Simulation summary

tetragonal Mg2Ir5GaSi2 (No. 127) by DFT (r2SCAN) → unit-cell volume (20 atoms) 295.0 Å³, volume per atom 14.75 Å³
cubic NbTiMn4 (No. 216) by DFT (PBEsol) → unit-cell volume 299.9 Å³, number of atoms in the cell 24